DFT results

Within r2SCAN, Sc₆Ni₅Rh (Cmmm, No. 65) is found to have a Drude plasma energy ħΩ_p of 5.73 eV, a √⟨v_F²⟩ of 5.64 ×10⁵ m/s, a ρ·λ of 8.64 ×10⁻¹⁶ Ω m², a smallest principal plasma frequency of 5.67 eV, a ħω_p (max) of 5.77 eV and a ρλ along the most favorable axis of 8.52 ×10⁻¹⁶ Ω m².

Mg₄ZrTa₃N₈ (R3̄m, No. 166) was studied in r2SCAN, where its Drude plasma energy ħΩ_p equals 4.74 eV, its √⟨v_F²⟩ equals 6.34 ×10⁵ m/s, its ρ·λ equals 14.4 ×10⁻¹⁶ Ω m², its smallest principal plasma frequency equals 2.78 eV, its ħω_p (max) equals 5.46 eV and its ρλ along the most favorable axis equals 11.0 ×10⁻¹⁶ Ω m².

Within r2SCAN, V₂PdGa (P4/mmm, No. 123) is found to have a Drude plasma energy ħΩ_p of 4.28 eV, a √⟨v_F²⟩ of 4.78 ×10⁵ m/s, a ρ·λ of 13.4 ×10⁻¹⁶ Ω m², a smallest principal plasma frequency of 3.92 eV, a ħω_p (max) of 4.45 eV and a ρλ along the most favorable axis of 11.9 ×10⁻¹⁶ Ω m².

Within r2SCAN, CoCu₂Al₈ (C2/m, No. 12) is found to have a Drude plasma energy ħΩ_p of 4.74 eV, a √⟨v_F²⟩ of 7.45 ×10⁵ m/s, a ρ·λ of 17.2 ×10⁻¹⁶ Ω m², a smallest principal plasma frequency of 3.95 eV, a ħω_p (max) of 5.29 eV and a ρλ along the most favorable axis of 14.2 ×10⁻¹⁶ Ω m².

Within r2SCAN, La₇Ir₂Te₂ (Imm2, No. 44) is found to have a Drude plasma energy ħΩ_p of 1.28 eV, a √⟨v_F²⟩ of 1.81 ×10⁵ m/s, a ρ·λ of 60.5 ×10⁻¹⁶ Ω m², a smallest principal plasma frequency of 0.86 eV, a ħω_p (max) of 1.66 eV and a ρλ along the most favorable axis of 40.5 ×10⁻¹⁶ Ω m².

Within r2SCAN, CrPt₉Sn₂ (P4/mmm, No. 123) is found to have a Drude plasma energy ħΩ_p of 2.80 eV, a √⟨v_F²⟩ of 2.24 ×10⁵ m/s, a ρ·λ of 16.4 ×10⁻¹⁶ Ω m², a smallest principal plasma frequency of 2.41 eV, a ħω_p (max) of 2.97 eV and a ρλ along the most favorable axis of 14.6 ×10⁻¹⁶ Ω m².

Within r2SCAN, Ti₂Bi₃Sb (Fmm2, No. 42) is found to have a Drude plasma energy ħΩ_p of 2.17 eV, a √⟨v_F²⟩ of 3.92 ×10⁵ m/s, a ρ·λ of 43.7 ×10⁻¹⁶ Ω m², a smallest principal plasma frequency of 2.02 eV, a ħω_p (max) of 2.39 eV and a ρλ along the most favorable axis of 37.2 ×10⁻¹⁶ Ω m².

Within r2SCAN, TiPd2Bi (P4/mmm) is found to have a Drude plasma energy ħΩ_p of 4.84 eV, a √⟨v_F²⟩ of 5.43 ×10⁵ m/s, a ρ·λ of 13.2 ×10⁻¹⁶ Ω m², a smallest principal plasma frequency of 3.84 eV, a ħω_p (max) of 5.27 eV and a ρλ along the most favorable axis of 12.3 ×10⁻¹⁶ Ω m².